Computed values

When the magnesium–vacancy pair moving on the cadmium sublattice in cubic cadmium(II) telluride (F-43m) (zinc-blende, charge state -2) is calculated with HSE06, the 3D migration barrier is 1.05 eV and the peak energy of the highest guest-atom jump is 0.94 eV.
We ran r²SCAN on a learned potential's paths on Zn migration by the vacancy mechanism in ZnIn2SnO6 (R3) (charge: 2, path: the easiest) and found that its migration energy barrier is 3.44 eV.